Computed values

* Hf<sub>2</sub>Ti<sub>3</sub>TaN<sub>6</sub> in #12: r2SCAN meta-GGA E above hull 80 meV atom⁻¹, crystal binding energy relative to isolated atoms 7.05 eV atom⁻¹, Fermi-level density of states 0.42 per eV per atom, γ<sub>bare</sub> 12.0 mJ/(mol K²), volumetric mass density 10.17 g/cm³, energy of formation including the spin-orbit interaction -1.754 eV atom⁻¹
* Ag4SnSe4 in Cmcm: r2SCAN+rVV10 E above hull 57 meV atom⁻¹, crystal binding energy relative to isolated atoms 3.17 eV atom⁻¹, Fermi-level density of states 0.01 per eV per atom, γ<sub>bare</sub> 0.18 mJ/(mol K²), volumetric mass density 6.35 g/cm³, energy of formation including the spin-orbit interaction -0.172 eV atom⁻¹
* PbTiTaO<sub>6</sub> in #163: r2SCAN meta-GGA E above hull 78 meV atom⁻¹, crystal binding energy relative to isolated atoms 6.19 eV atom⁻¹, Fermi-level density of states 0.40 per eV per atom, γ<sub>bare</sub> 8.46 mJ/(mol K²), volumetric mass density 7.65 g/cm³, energy of formation including the spin-orbit interaction -2.546 eV atom⁻¹
* Mg<sub>2</sub>In<sub>3</sub>Ga in #25: r2SCAN meta-GGA E above hull 73 meV atom⁻¹, crystal binding energy relative to isolated atoms 2.30 eV atom⁻¹, Fermi-level density of states 0.42 per eV per atom, γ<sub>bare</sub> 5.88 mJ/(mol K²), volumetric mass density 5.57 g/cm³
* Hf<sub>2</sub>RuGe<sub>2</sub> in #127: r2SCAN meta-GGA E above hull 38 meV atom⁻¹, crystal binding energy relative to isolated atoms 6.08 eV atom⁻¹, Fermi-level density of states 0.28 per eV per atom, γ<sub>bare</sub> 3.25 mJ/(mol K²), volumetric mass density 11.78 g/cm³, energy of formation including the spin-orbit interaction -0.729 eV atom⁻¹
* Mg<sub>2</sub>In in #2: r2SCAN meta-GGA E above hull 20 meV atom⁻¹, crystal binding energy relative to isolated atoms 2.05 eV atom⁻¹, Fermi-level density of states 0.38 per eV per atom, γ<sub>bare</sub> 2.67 mJ/(mol K²), volumetric mass density 4.03 g/cm³
* LaPd<sub>4</sub>Sb<sub>2</sub> in #136: r2SCAN meta-GGA E above hull 24 meV atom⁻¹, crystal binding energy relative to isolated atoms 4.41 eV atom⁻¹, Fermi-level density of states 0.51 per eV per atom, γ<sub>bare</sub> 8.40 mJ/(mol K²), volumetric mass density 9.59 g/cm³, energy of formation including the spin-orbit interaction -0.773 eV atom⁻¹
* Ca3LaNi2 in C2/m: r2SCAN+rVV10 E above hull 47 meV atom⁻¹, crystal binding energy relative to isolated atoms 3.54 eV atom⁻¹, Fermi-level density of states 0.82 per eV per atom, γ<sub>bare</sub> 11.64 mJ/(mol K²), volumetric mass density 3.65 g/cm³
* Rb<sub>2</sub>Ce<sub>2</sub>TiS<sub>6</sub> in #12: r2SCAN+rVV10 E above hull 85 meV atom⁻¹, crystal binding energy relative to isolated atoms 4.96 eV atom⁻¹, Fermi-level density of states 0.78 per eV per atom, γ<sub>bare</sub> 20.1 mJ/(mol K²), volumetric mass density 3.62 g/cm³
* Sc2Hf2C3 in C2/m: r2SCAN meta-GGA E above hull 34 meV atom⁻¹, crystal binding energy relative to isolated atoms 7.07 eV atom⁻¹, Fermi-level density of states 0.44 per eV per atom, γ<sub>bare</sub> 7.28 mJ/(mol K²), volumetric mass density 7.86 g/cm³, energy of formation including the spin-orbit interaction -0.834 eV atom⁻¹
* Ti2CuAl3 in R-3m: r2SCAN meta-GGA E above hull 0.0 meV atom⁻¹, crystal binding energy relative to isolated atoms 4.45 eV atom⁻¹, Fermi-level density of states 0.40 per eV per atom, γ<sub>bare</sub> 5.70 mJ/(mol K²), volumetric mass density 4.40 g/cm³
* SrCa<sub>3</sub>Pt in #31: r2SCAN+rVV10 E above hull 41 meV atom⁻¹, crystal binding energy relative to isolated atoms 3.39 eV atom⁻¹, Fermi-level density of states 0.60 per eV per atom, γ<sub>bare</sub> 7.10 mJ/(mol K²), volumetric mass density 3.53 g/cm³, energy of formation including the spin-orbit interaction -0.425 eV atom⁻¹
* NdFeGe2 in P-1: r2SCAN meta-GGA E above hull 52 meV atom⁻¹, Fermi-level density of states 0.41 per eV per atom, γ<sub>bare</sub> 3.84 mJ/(mol K²), volumetric mass density 7.40 g/cm³, total magnetization excluding 4f moments 0.00 μB per formula unit
* MnPd<sub>4</sub>Al in #65: r2SCAN meta-GGA E above hull 32 meV atom⁻¹, crystal binding energy relative to isolated atoms 4.48 eV atom⁻¹, Fermi-level density of states 0.28 per eV per atom, γ<sub>bare</sub> 4.02 mJ/(mol K²), volumetric mass density 9.62 g/cm³
* ZrTaSb in #139: r2SCAN meta-GGA E above hull 13 meV atom⁻¹, crystal binding energy relative to isolated atoms 5.94 eV atom⁻¹, Fermi-level density of states 0.45 per eV per atom, γ<sub>bare</sub> 3.18 mJ/(mol K²), volumetric mass density 10.35 g/cm³, energy of formation including the spin-orbit interaction -0.548 eV atom⁻¹
* Ag<sub>2</sub>ZrAl in #99: r2SCAN meta-GGA E above hull 103 meV atom⁻¹, crystal binding energy relative to isolated atoms 3.93 eV atom⁻¹, Fermi-level density of states 0.58 per eV per atom, γ<sub>bare</sub> 5.48 mJ/(mol K²), volumetric mass density 7.68 g/cm³